Crystal; Symmetry; Theory; Result
SrEuSi; No. 62; r2SCAN meta-GGA; "mean net atomic charge of Sr from Bader analysis 1.28 e; mean net atomic charge of Eu from Bader analysis 1.06 e; mean net atomic charge of Si from Bader analysis -2.35 e"
TiNbRh2; No. 123; r2SCAN meta-GGA; "mean net atomic charge of Ti from Bader analysis 1.48 e; mean net atomic charge of Nb from Bader analysis 1.01 e; mean net atomic charge of Rh from Bader analysis -1.25 e"